{"compound": "cubic boron monophosphide", "system": "H in an interstitial position", "method": "r2SCAN+rVV10", "net cell magnetic moment change ΔM for one added H atom [Bohr magnetons]": 0.99}